Simulation summary

Li$_{4}$O$_{6}$PbRh (space group C2) by r2SCAN → calculated E$_{gap}$ 0.08 eV